First-principles data

GaMnPdBa (space group R3m, No. 160) / optPBE-vdW / unit cell volume (hexagonal axes): 297.9 Å³ / number of atoms in the cell: 12 / volume per atom: 24.83 Å³
TeMoSe₆ (space group P4/mmm, No. 123) / PBE / unit cell volume (8 atoms): 288.1 Å³
CuNi₄Sc (space group F4̄3m, No. 216) / r2SCAN+rVV10 / unit cell volume (Z = 4): 290.4 Å³
hexagonal Fe₂P / LDA / unit cell volume: 91.53 Å³ / number of atoms in the cell: 9